Crystal	Symmetry	Functional	M_tot [μB per formula unit]
Cs3P7	R3	HSEsol	0.00